DFT results

compound, space group, theory, theoretical maximum energy product [kJ/m³], total spin magnetisation (μ₀M_spin) [T]
manganese titanium telluride Mn2TiTe4, "C2/m, no. 12", r2SCAN with spin–orbit coupling, 81, 0.64
Co-Pt compound Co2Pt, "Pnma, no. 62", r2SCAN with spin–orbit coupling, 343, 1.32